## C16H15BrN2O2 in Cc
r2SCAN+rVV10 results
hole mass (at 10° from a): 1.0 m_e
hole mass (at 10° from the normal to the ab plane): 5.0 m_e

## pyrite-type CoTe<sub>2</sub>
r2SCAN meta-GGA results
nearest neighbours (Co–Te): 2.63 Å